- Ti3Se in #63: MACE-MPA-0 (machine-learned potential) unit cell volume 262.7 Å³, number of atoms in the cell 16
- Nb in Im-3m: LDA unit-cell volume 34.27 Å³, number of atoms in the cell 2
- strontium manganite (SrMnO3) in #12: r²SCAN+U unit cell volume 250.2 Å³, number of atoms in the cell 20
- W2MoO9 in #65: PBE cell volume V (24 atoms) 366.4 Å³
- zinc-blende AlP in F-43m: PBE+D3(BJ) volume of the conventional unit cell (Z = 4) 162.5 Å³
- Sc3HfZr2Ir6 in #65: r2SCAN unit cell volume (24 atoms) 411.8 Å³, volume per atom 17.16 Å³
- Al4P2AsSb in #25: PBE unit cell volume 188.9 Å³, number of formula units Z 1, volume per atom 23.61 Å³
- PdPtCl6 in #148: PBEsol volume of the conventional unit cell (hexagonal axes) 495.8 Å³, number of formula units Z 3, volume per atom 20.66 Å³
- Ca2CrO4 in #33: r²SCAN+U unit cell volume 714.6 Å³, number of formula units Z 8
- CaP4 in #14: r2SCAN conventional cell volume 231.8 Å³, number of formula units Z 2, volume per atom 23.18 Å³
- Si7P8 in #12: HSE06 unit cell volume 3736 Å³, number of formula units Z 8, volume per atom 31.13 Å³
- chromium (Cr) in #229: r²SCAN-L cell volume V 22.51 Å³, number of atoms in the cell 2
- zirconium germanate (ZrGeO4) in #115: SevenNet-l3i5 (machine-learned potential) cell volume V (Z = 1) 66.94 Å³
- CdZn2Te3 in P63mc: PET-OMat-S (machine-learned potential) volume of the conventional unit cell 381.1 Å³, number of atoms in the cell 12, volume per atom 31.76 Å³
- WMoO6 in #7: r2SCAN cell volume 211.4 Å³, number of formula units Z 2
- Hf2NbV5S12 in #1: PBEsol conventional cell volume (Z = 1) 373.7 Å³
- alpha-N in Pa-3: r²SCAN+D3(BJ) (remark: doubtful) unit-cell volume (8 atoms) 171.7 Å³, volume per atom 21.47 Å³
- Cs2LiMnH6 in #164: MS-B86bl volume of the unit cell 176.2 Å³, number of formula units Z 1, volume per atom 17.62 Å³
- VO2(B) in C2/m: r²SCAN+U unit cell volume 273.1 Å³, number of atoms in the cell 24
- Y2C3N6 in #12: BLYP unit cell volume (22 atoms) 297.2 Å³
- ThFeNi2Pt2 in Cmmm: r2SCAN volume of the unit cell (12 atoms) 191.6 Å³, volume per atom 15.97 Å³
- MgSb6S8I4 in #2: r²SCAN+rVV10 unit-cell volume (19 atoms) 538.5 Å³, volume per atom 28.34 Å³
- thortveitite-type yttrium disilicate: SevenNet-l3i5 (machine-learned potential) unit cell volume 295.4 Å³, number of atoms in the cell 22, volume per atom 13.43 Å³
- Zr2InN in #160: SG4 volume of the unit cell (hexagonal axes, Z = 3) 204.7 Å³